First-principles data

According to r2SCAN+rVV10, PbV2O6 in C2/m has an oxygen 2p occupation number per atom of 4.8 and an oxygen 2p band centre (filled states only, valence band top at zero) of -2.70 eV.

According to DFT-r2SCAN, tetragonal Ga2 Ge1 Ni5 in I4/mmm, #139 has a nickel 3d occupation number per atom of 8.9, a band center ε_3d − EF of occupied Ni states of -2.06 eV, a gallium 4s occupation number per atom of 1.0, a band center ε_4s − EF of occupied Ga states of -8.03 eV, a gallium 4p occupation number per atom of 2.5 and a band center ε_4p − EF of occupied Ga states of -4.94 eV.

According to r2SCAN+rVV10, trigonal cesium tellurite in P321, #150 has an oxygen 2p occupation number per atom of 5.1 and an oxygen 2p band centre (filled states only, valence band top at zero) of -1.52 eV.

At the r2SCAN+rVV10 level, trigonal Bi1 Cs3 Se9 U2 in P3̄m1, #164 shows a uranium 5f occupation number per atom of 2.9, a uranium 5f band centre (filled states only, valence band top at zero) of -1.51 eV, a selenium 4p occupation number per atom of 4.4 and a selenium 4p band centre (filled states only, valence band top at zero) of -2.02 eV.

At the DFT-r2SCAN level, rhombohedral Au1 Pt1 Y1 Zn1 in R3m, #160 shows an yttrium 4d occupation number per atom of 2.2, a band center ε_4d − EF of occupied Y states of -2.97 eV, a platinum 5d occupation number per atom of 9.2, a band center ε_5d − EF of occupied Pt states of -3.31 eV, a gold 5d occupation number per atom of 9.7 and a band center ε_5d − EF of occupied Au states of -5.11 eV.

According to r2SCAN+rVV10, monoclinic O4 P1 Sr1 Tl1 in P2₁/m, #11 has an oxygen 2p occupation number per atom of 5.1 and an oxygen 2p band centre (filled states only, valence band top at zero) of -2.07 eV.

At the DFT-r2SCAN level, orthorhombic B1 Pd3 Pt1 in Imma, #74 shows a palladium 4d occupation number per atom of 9.3, a band center ε_4d − EF of occupied Pd states of -2.70 eV, a platinum 5d occupation number per atom of 8.9, a band center ε_5d − EF of occupied Pt states of -3.48 eV, a boron 2p occupation number per atom of 2.3 and a band center ε_2p − EF of occupied B states of -5.39 eV.

At the DFT-r2SCAN level, LaCeNi2Ge4 in Amm2 shows a lanthanum 5d occupation number per atom of 2.2, a band center ε_5d − EF of occupied La states of -2.76 eV, a lanthanum 4f occupation number per atom of 0.2, a band center ε_4f − EF of occupied La states of -1.81 eV, a cerium 5d occupation number per atom of 2.3 and a band center ε_5d − EF of occupied Ce states of -2.74 eV.

According to DFT-r2SCAN, ZrPt2Zn in Pmmn has a zirconium 4d occupation number per atom of 3.2, a band center ε_4d − EF of occupied Zr states of -3.28 eV, a platinum 5d occupation number per atom of 9.0, a band center ε_5d − EF of occupied Pt states of -3.88 eV, a zinc 3d occupation number per atom of 10 and a band center ε_3d − EF of occupied Zn states of -7.73 eV.

According to DFT-r2SCAN, tetragonal Bi2 Mo1 Ti4 in I4/mcm, #140 has a bismuth 6p occupation number per atom of 3.8 and a band center ε_6p − EF of occupied Bi states of -2.85 eV.

At the DFT-r2SCAN level, rhombohedral Al1 Au4 Ca1 Ga2 in R3̄m, #166 shows an aluminum 3p occupation number per atom of 2.3 and a band center ε_3p − EF of occupied Al states of -4.74 eV.

At the DFT-r2SCAN level, orthorhombic Ga1 Ni2 Si3 in C222₁, #20 shows a nickel 3d occupation number per atom of 8.9, a band center ε_3d − EF of occupied Ni states of -3.24 eV, a gallium 4s occupation number per atom of 1.1, a band center ε_4s − EF of occupied Ga states of -7.71 eV, a gallium 4p occupation number per atom of 2.3 and a band center ε_4p − EF of occupied Ga states of -5.09 eV.

According to DFT-r2SCAN, monoclinic Al1 Cu7 Se8 in C2, #5 has a copper 3d occupation number per atom of 9.6, a band center ε_3d − EF of occupied Cu states of -2.49 eV, an aluminum 3p occupation number per atom of 1.7, a selenium 4p occupation number per atom of 4.7 and a band center ε_4p − EF of occupied Se states of -3.24 eV.

According to DFT-r2SCAN, BaAg2MgF6 in P21/c has a silver 4d occupation number per atom of 9.9, a silver 4d band centre (filled states only, valence band top at zero) of -0.88 eV, a barium 5p occupation number per atom of 5.9, a barium 5p band centre (filled states only, valence band top at zero) of -10.63 eV, a fluorine 2p occupation number per atom of 5.8 and a fluorine 2p band centre (filled states only, valence band top at zero) of -3.36 eV.

According to DFT-r2SCAN, orthorhombic Al2 Cu1 Ga1 in Cmcm, #63 has an aluminum 3p occupation number per atom of 2.2 and a band center ε_3p − EF of occupied Al states of -4.20 eV.

According to r2SCAN+rVV10, rhombohedral ordered MgTe₀.₅S₀.₅ in R3m, #160 has a tellurium 5s occupation number per atom of 1.8, a tellurium 5s band centre (filled states only, valence band top at zero) of -10.25 eV, a tellurium 5p occupation number per atom of 5.4, a tellurium 5p band centre (filled states only, valence band top at zero) of -1.72 eV, a sulfur 3p occupation number per atom of 5.4 and a sulfur 3p band centre (filled states only, valence band top at zero) of -2.88 eV.